Simulation summary

Task: estimate the DFT-r2SCAN result for the magnesium scandium tantalum oxide Mg2ScTaO6 (space group R3) (calculated at 300 K).
Answer: median free path of the heat carriers 71 nm, v_median of heat-carrying phonons 3.8 km/s and median heat-carrier lifetime 13 ps

Q: What does r²SCAN with HSE06 band edges give for Au3Pd on amorphous HfO2 (remark: a learned potential made the glass; doubtful)?
A: The hole Schottky barrier is 2.86 eV.

Q: What does r²SCAN+rVV10, against HSE06's band edges give for a substitutional Ga impurity at the C site (Ga_{C}) in MgC20N2F28 (space group P-1)?
A: The EC − ED is 4.68 eV, the defect acceptor level above the valence band edge is 3.30 eV, the trap depth of the deepest defect level, relative to the nearest band edge is 1.76 eV, the defect luminescence band maximum is 2.87 eV and the classical energy barrier to non-radiative capture at the defect is 4.87 eV.

Task: estimate the r²SCAN+rVV10 result for the potassium europium mercury selenide KEuHgSe3 (space group Cmcm).
Answer: volume per atom 28.8 Å³/atom

Q: What does r²SCAN+rVV10 give for C10H8Br2N2Pb (space group C2/c)?
A: The C11 is 14.3 GPa, the C12 is 7.2 GPa, the C13 is 11.3 GPa, the C22 is 29.7 GPa, the C23 is 9.6 GPa and the C33 is 17.3 GPa.

Q: What does DFT-r2SCAN give for intermetallic Re6IrPd (space group P-6m2)?
A: The DOS at EF with SOC is 0.47 per eV per atom.

Task: estimate the r²SCAN+rVV10 with HSE06 band edges result for P63/mmc PtSn (10-10) on top of Pnma LaScO3 (100) (remark: this method failed a lab check: a barrier's change between two metals on one substrate).
Answer: electron Schottky barrier 1.85 eV and hole Schottky barrier 3.98 eV

Task: estimate the DFT-r2SCAN result for BaSrCa2In2 (space group P-3m1).
Answer: resistivity × MFP, worst axis 40.8 ×10⁻¹⁶ Ω m² and transport spin polarization Pt -30 %

Q: What does DFT-r2SCAN give for Y2Rh5InGe2 (space group P4/mbm)?
A: The 4d-projected local density of states at the Fermi level per eV per yttrium atom is 0.19, the 4d-projected local density of states at the Fermi level per eV per rhodium atom is 0.24, the 5s-projected local density of states at the Fermi level per eV per indium atom is 0.028, the 5p-projected local density of states at the Fermi level per eV per indium atom is 0.14, the 4s-projected local density of states at the Fermi level per eV per germanium atom is 0.054 and the 4p-projected local density of states at the Fermi level per eV per germanium atom is 0.13.

Q: What does DFT-r2SCAN give for the yttrium scandium sulfide Y5ScS6 (space group C2/m)?
A: The C46 is 37.0 GPa.

Q: What does r²SCAN+U give for the strontium gadolinium molybdenum oxide Sr2GdMoO6 (space group P21/c)?
A: The total magnetic moment per atom is 0.00 μB per atom.

Task: estimate the r²SCAN+rVV10 with HSE06 band edges result for Fd-3m LaMg2 (100) on top of Pm-3m RbHgF3 (100), fit 2 (remark: this method failed a lab check: a barrier's change between two metals on one substrate).
Answer: electron Schottky barrier -0.346 eV and hole Schottky barrier 2.57 eV

Q: What does DFT-r2SCAN give for Ba2Pd(AsO4)2 (space group C2/m)?
A: The maximum phonon frequency is 913 cm^-1, the maximum ωLO(Γ) is 909 cm^-1, the average phonon frequency ⟨ω⟩ is 351 cm^-1, the Debye temperature from the first moment of the phonon density of states is 673 K, the max. phononic bandgap width is 163 cm^-1 and the zero-point energy correction is 65.3 meV per atom.

Task: estimate the DFT-r2SCAN result for intermetallic CoIr3 (space group Pmm2).
Answer: modulus of rigidity 153 GPa, Young modulus 396 GPa, Poisson ratio (ν) 0.30, density ρ 19.4 g/cm3, bulk modulus B 325 GPa and A^U 0.28

Q: What does DFT-r2SCAN give for intermetallic Y3Ni2Al7 (space group R-3m)?
A: The electronic density of states at the Fermi level N(EF) is 0.45 per eV per atom.

Task: estimate the r²SCAN+rVV10 shifted to the HSE06 gap result for AgInSeS (space group Cc).
Answer: calculated offset of the absorption onset above the band gap 0.11 eV, threshold energy for direct absorption of 10 per micrometer 2.58 eV, coefficient of direct absorption for 589 nm light 6.9 per μm and photovoltaic efficiency limit of a 0.5 μm film from direct optical transitions 30.3 %

Q: What does r²SCAN with HSE06 band edges give for the As self-interstitial (As_{i}) in CaAs2O6 (space group P-31m) (in the growth environment that most promotes this defect)?
A: The defect formation energy at the valence band maximum (q = -1) is 11.15 eV.

Task: estimate the r²SCAN with spin–orbit coupling result for hole transport in Li2In2SiS6 (space group Cc).
Answer: Seebeck coefficient S at T = 300 K and doping concentration 1e+18 cm⁻³ 591 μV K⁻¹, Seebeck coefficient S at T = 300 K and doping concentration 1e+19 cm⁻³ 395 μV K⁻¹, Seebeck coefficient S at T = 300 K and doping concentration 1e+20 cm⁻³ 217 μV K⁻¹ and Seebeck coefficient S at T = 300 K and doping concentration 1e+21 cm⁻³ 76 μV K⁻¹

Q: What does DFT-r2SCAN give for lithium oxide (space group P42/mnm) (calculated at 600 K)?
A: The κL ∥ a (within one 100 nm grain) is 7.0 W/(m·K), the intragranular κ_lat along the b axis (grain size 100 nm) is 7.0 W/(m·K) and the lattice thermal conductivity κL of an individual 100 nm crystallite along the c axis is 12 W/(m·K).

Task: estimate the r²SCAN+rVV10 result for Ag3TeS4 (space group Pmn21).
Answer: Te–S nearest-neighbor distance 2.40 Å and Ag–S nearest-neighbor distance 2.46 Å

Q: What does DFT-r2SCAN give for antipolar orthorhombic zirconia?
A: The me*[100] is 1.0 mₑ, the electron effective mass me* along the b direction is 1.2 mₑ and the conduction-band effective mass along c is 4.9 mₑ.

Task: estimate the DFT-r2SCAN result for ZnSnAsP (space group R3m).
Answer: average atomic basin volume of zinc from Bader analysis 15.6 Å^3, average atomic basin volume of tin from Bader analysis 23.3 Å^3, average atomic basin volume of arsenic from Bader analysis 29.5 Å^3 and average atomic basin volume of phosphorus from Bader analysis 27.4 Å^3

Task: estimate the DFT-r2SCAN result for the barium nickel platinum phosphide Ba2NiPt6P (space group R-3m).
Answer: DOS at EF with SOC 0.45 per eV per atom

Q: What does r²SCAN+rVV10 give for the Sb2Te2S(110) surface (space group Pnma) (top layer Te, then Te, Sb and Sb)?
A: The displacement of surface tellurium atoms away from the middle of the slab is 0.07 Å.

Task: estimate the DFT-HSE06 result for a missing F atom (V_{F}) in yttrium fluoride (space group P63/m).
Answer: transition level ε(+1/0) measured from the VBM 7.49 eV, transition level ε(+1/0) measured down from the CBM 2.94 eV, transition level ε(0/-1) measured from the VBM 8.50 eV and transition level ε(0/-1) measured down from the CBM 1.93 eV

Task: estimate the r²SCAN+rVV10 shifted to the HSE06 gap result for BiSe2 (space group P1).
Answer: long-wavelength refractive index 3.67, high-frequency dielectric constant ε∞ 13.5, refractive index at 589 nm 5.02, birefringence in the long-wavelength limit 0.421, birefringence Δn at 589 nm 0.645 and threshold energy for direct absorption of 1 per micrometer 1.65 eV

Q: What does DFT-r2SCAN give for the lanthanum iridium germanide La4Ir7Ge6 (space group Im-3m)?
A: The Ir–Ge nearest-neighbor distance is 2.60 Å and the La–Ir nearest-neighbor distance is 3.05 Å.

Q: What does r²SCAN+rVV10 and r²SCAN give for CuPSe4 (space group C2/c)?
A: The hole–LO-phonon Fröhlich coupling αh is 0.686, the polaron binding energy Ep (holes) is 16 meV and the average LO phonon energy is 22 meV.

Q: What does DFT-r2SCAN give for intermetallic TiVNi6 (space group P-6m2)?
A: The ε2 at 0.5 eV excluding the intraband (Drude) term is 37, the ε2 at 0.75 eV excluding the intraband (Drude) term is 35, the ε2 at 1 eV excluding the intraband (Drude) term is 56, the ε2 at 1.25 eV excluding the intraband (Drude) term is 52, the ε2 at 1.5 eV excluding the intraband (Drude) term is 50 and the ε2 at 2 eV excluding the intraband (Drude) term is 41.

Task: estimate the r²SCAN+rVV10 result for Pm-3m RuAl(110) on Fm-3m PbSe(100).
Answer: minimum interfacial distance 2.48 Å

Task: estimate the DFT-r2SCAN result for PbReO4Cl (space group Pmn21).
Answer: lead phonon band centre 57 cm^-1, rhenium phonon band centre 195 cm^-1, oxygen phonon band centre 456 cm^-1 and chlorine phonon band centre 133 cm^-1

Task: estimate the DFT-r2SCAN result for intermetallic Ba2CuAu (space group R3m).
Answer: formation energy from the elements -0.40 eV per atom